At the EAM (force field) level, intermetallic Al6CuNi5 (Immm) shows a volume of the unit cell of 393.1 Å³, a number of atoms in the cell of 24 and a volume per atom of 16.38 Å³.
At the r2SCAN+rVV10 level, Cu3PS4 (Pmn21) shows a conventional cell volume (Z = 2) of 270.9 Å³.
According to PBEsol, Cd2SeTe (P3m1) has a cell volume of 124.3 Å³ and a number of formula units Z of 1.
According to PET-OMAD-S (machine-learned potential), scrutinyite (lead(IV) oxide) has a volume of the conventional unit cell (12 atoms) of 165.6 Å³.
At the r2SCAN+SOC level, La2SrSe2F4 (I4/mmm) shows a volume of the conventional unit cell of 344.9 Å³ and a number of atoms in the cell of 18.
According to rev-vdW-DF2, LiB13C2 (Imma) has a cell volume (Z = 4) of 492.2 Å³.
According to MACE-MPA-0 (machine-learned potential), Cd4Zn2SeS3Te2 (C2) has a unit cell volume of 670.7 Å³ and a number of formula units Z of 2.
At the r2SCAN+rVV10 level, Ba2GaSb2 (C2/m) shows a unit cell volume (Z = 4) of 696.4 Å³ and a volume per atom of 34.82 Å³.
According to PET-OMat-S (machine-learned potential), spinel cadmium thioaluminate (Fd-3m) has a unit cell volume (56 atoms) of 1115 Å³.
According to PBEsol, In3GaSb3As (Pm) has a unit cell volume of 251.9 Å³, a number of atoms in the cell of 8 and a volume per atom of 31.49 Å³.
At the r²SCAN level, Li7Pd (Fm-3m) shows a cell volume (32 atoms) of 532.8 Å³ and a volume per atom of 16.65 Å³.
According to PBEsol, SrBaNCl (P21/m) has a conventional cell volume (8 atoms) of 195.8 Å³.
At the HSE06 level, intermetallic IrNi3Cu2 (P-3m1) (remark: doubtful) shows a unit-cell volume (Z = 2) of 147.4 Å³.
According to r²SCAN, BiZr8Te15 (C2/m) has a unit cell volume of 3060 Å³ and a number of formula units Z of 4.
According to HSE06, the tantalum niobium germanide Ta2NbGe2 (P4/mbm) has a volume of the conventional unit cell (Z = 2) of 164.8 Å³.
At the GFN1-xTB (tight binding) level, Si3Ge (P-4m2) shows a cell volume V of 90.22 Å³ and a number of formula units Z of 1.